r2SCAN+rVV10 predicts that TlCe4S8 (thallium cerium sulfide) (#12) has a net spin moment (with spin-orbit coupling) of 0.95 μB per formula unit.